Computed values

1T-palladium ditelluride / r2SCAN meta-GGA / unit cell volume 75.09 Å³ / number of formula units Z 1
Sr2Mg2Au2SiGe3 (C2) / PET-OMat-S (machine-learned potential) / volume of the unit cell 437.2 Å³ / number of formula units Z 2 / volume per atom 21.86 Å³
cobalt vanadium oxide Co4V2O9 (P-3c1) / PBE+U / unit-cell volume 309.3 Å³ / number of atoms in the cell 30
NdTbO2(CN2) (P3m1) / r2SCAN meta-GGA / cell volume V 104.4 Å³ / number of atoms in the cell 7